DFT results

Within r2SCAN+rVV10, AuPt5 (space group C2/m) is found to have a volume of the conventional unit cell of 370.6 Å³ and a number of formula units Z of 4.
Within PBEsol, Ir2Ti (space group Fd-3m) is found to have a unit-cell volume (Z = 8) of 373.1 Å³.
Pt5W (space group P-62m) was studied in WC, where its cell volume equals 90.59 Å³ and its number of formula units Z equals 1.
Within PBEsol, GaInCuAuTe2Se2 (space group P1) is found to have a unit cell volume of 213.4 Å³ and a number of formula units Z of 1.
Within r²SCAN, Sb2O9S2 (space group P4_12_12) is found to have a conventional cell volume (52 atoms) of 768.6 Å³.
Within r²SCAN, Ga3Ni5Ba (space group Pmm2) is found to have a unit-cell volume of 143.8 Å³ and a number of atoms in the cell of 9.
Within r2SCAN+U+rVV10, FeIn2GaO6 (space group Pmma) is found to have a cell volume V of 463.2 Å³, a number of atoms in the cell of 40 and a volume per atom of 11.58 Å³.
AuTlI2Cl2 (space group C2/c) was studied in r2SCAN+rVV10, where its volume of the conventional unit cell equals 775.2 Å³ and its number of formula units Z equals 4.